Computed values

- orthorhombic titanium tantalum silicide (Ti3Ta3Si4) (Amm2): DFT (r2SCAN) formation enthalpy -0.77 eV/atom